With r2SCAN+U, we obtain for the (101) facet of Fe3O8Si2 (#14) (top layer O, then O and SiO2, from the bulk band edges) a CBM depth below vacuum of 5.2 eV.
With HSE06, we obtain for the (001) surface of CsSnI3 (P4/mbm) (ending in half a plane of SnI2 over CsI, from the bulk band edges) a CBM depth below vacuum of 3.7 eV.
Calculations on the (001) surface of In(SeO3)(OH) (P-1) (ending in 2 O over Se, from the bulk band edges) with r2SCAN yield a CBM depth below vacuum of 3.2 eV.
With r2SCAN, we obtain for the (110) facet of O4RhSb (#109) (film 11.6 angstroms in thickness) a CBM depth below vacuum of 5.8 eV.
Calculations on the (100) facet of Ag2O11Te4 (#2) (top layer O (out of AgTeO4), then a half layer of Ag2Te2, O, O, AgTeO3 (out of AgTeO4) and 3 O, from the bulk band edges) with r2SCAN yield a CBM depth below vacuum of 4.3 eV.
With r2SCAN, we obtain for the (20-1) facet of BrNd3S8Si2 (#15) (top layer S, then S, S and S, from the bulk band edges) (remark: 4f levels left out) a CBM depth below vacuum of 3.7 eV.
With HISS+SOC, we obtain for the (101) surface of La2Hf2O5Se2 (I4/mmm) (8.0 Å film) a CBM depth below vacuum of 1.6 eV.
Calculations on the (010) facet of double perovskite strontium yttrium ruthenate (top layer O, then O and Sr, from the bulk band edges) with HSE06 yield a CBM depth below vacuum of 4.2 eV.
Calculations on the (0001) facet of zinc manganese oxide ZnMnO3 (#148) (top layer Zn, then 3 O, from the bulk band edges) with HSE06 yield a CBM depth below vacuum of 3.9 eV.
With HSE06, we obtain for the (101) facet of strontium bromide (#62) (top layer a half layer of Br, then Sr, from the bulk band edges) a CBM depth below vacuum of 2.5 eV.
Calculations on the (10-1) facet of CASN (#4) (top layer N, then Si, from the bulk band edges) with HSE06 yield a CBM depth below vacuum of 0.0 eV.
Calculations on the (010) facet of erbium molybdenum boride ErMoB4 (#55) (top layer B, then B and Er, from the bulk band edges) with HSE06 (remark: 4f levels left out) yield a CBM depth below vacuum of 4.2 eV.
With r2SCAN, we obtain for the (001) facet of lead zirconate (#55) (top layer O, then O and 2 Zr, from the bulk band edges) a CBM depth below vacuum of 2.0 eV.
Calculations on the (010) facet of Ge3SnTe4 (#31) (top layer Ge, then SnTe4, from the bulk band edges) with HSE06 yield a CBM depth below vacuum of 3.5 eV.
With r2SCAN, we obtain for the (001) facet of BPSi2 (#122) (top layer a half layer of BP, then 2 Si, from the bulk band edges) a CBM depth below vacuum of 4.7 eV.
Calculations on the (11-20) facet of CScSeY (#186) (film 9.0 angstroms in thickness) with r2SCAN yield a CBM depth below vacuum of 3.5 eV.
With r2SCAN, we obtain for the (010) surface of orthorhombic-I ZrO2 (Pbca) (ending in O over Zr, O and O, from the bulk band edges) a CBM depth below vacuum of 3.4 eV. When ZrO2 (phase not stated) is measured, the surface electron affinity is 2.07 eV.
Calculations on the (001) facet of copper manganese chromium oxide CuMnCrO4 (#74) (top layer Cu, then 2 O, from the bulk band edges) with HSE06 yield a CBM depth below vacuum of 4.3 eV.
With HSE06, we obtain for the (100) surface of SrCaZnAsP (Cmc21) (ending in SrCaZnAsP over SrCaZnAsP, from the bulk band edges) a CBM depth below vacuum of 2.6 eV.
With r2SCAN, we obtain for the (001) facet of α-ruthenium tetraphosphide (top layer 2 P, then P, from the bulk band edges) a CBM depth below vacuum of 4.7 eV.
Calculations on the (100) facet of orthorhombic distrontium silicide (top layer Sr, then Sr, from the bulk band edges) with r2SCAN yield a CBM depth below vacuum of 1.6 eV.
With r2SCAN+rVV10, we obtain for the (101) facet of Bi2OS2 (#129) (top layer BiS, then O, from the bulk band edges) a CBM depth below vacuum of 4.1 eV.
Calculations on the (10-11) surface of BaSrTeSe (R3m) (ending in half a plane of Te over Sr, from the bulk band edges) with r2SCAN+rVV10 yield a CBM depth below vacuum of 3.4 eV.
With r2SCAN, we obtain for the (100) surface of RuSeS (P213) (ending in SeS over Ru, from the bulk band edges) a CBM depth below vacuum of 4.7 eV.